DFT results

We ran G0W0 from r2SCAN (with r2SCAN's spin-orbit coupling added) on tetragonal mercury cadmium zinc selenide Hg2Cd2ZnSe5 [I-4m2, #119] and found that its theoretical G0W0+SOC direct band gap is 0.63 eV and its theoretical difference between the direct and fundamental band gaps (G0W0+SOC) is 0.00 eV.
When rhombohedral lead hafnium sulfide PbHfS3 [R3c, #161] is calculated with G0W0 from r2SCAN (with r2SCAN's spin-orbit coupling added), the theoretical G0W0+SOC direct band gap is 2.19 eV and the theoretical difference between the direct and fundamental band gaps (G0W0+SOC) is 0.15 eV.